YPd4Pt [C2/m] by DFT-r2SCAN -> energy above hull 30 meV/atom, cohesive energy 4.97 eV/atom, states at Fermi level 0.41 per eV per atom, unenhanced Sommerfeld coefficient 5.82 mJ/(mol K²), density 11.91 g/cm³, formation energy with spin-orbit coupling -0.595 eV/atom
orthorhombic potassium cadmium trifluoride (KCdF3) by DFT-r2SCAN -> isochoric heat capacity (50 K) 37.5 J/(mol K), isochoric heat capacity (100 K) 74.5 J/(mol K), isochoric heat capacity (200 K) 104.5 J/(mol K), isochoric heat capacity (298 K) 114.0 J/(mol K), isochoric heat capacity (600 K) 122.0 J/(mol K), isochoric heat capacity (1000 K) 123.5 J/(mol K)
monoclinic Ag<sub>2</sub>CuNiO<sub>4</sub> [P2/m, #10], ε<sub>biax</sub> = +0.5% in the (001) plane by PBEsol+DMFT -> electronic heat capacity coefficient γ 16.088 mJ/(mol K²)
cubic CrMg<sub>6</sub>S<sub>8</sub> [Fm-3m, #225] by DFT-r2SCAN -> vibrational entropy (50 K) 24 J/(mol K), vibrational entropy (100 K) 102 J/(mol K), vibrational entropy (200 K) 274 J/(mol K), vibrational entropy (298 K) 404 J/(mol K), vibrational entropy (600 K) 652 J/(mol K), vibrational entropy (1000 K) 840 J/(mol K)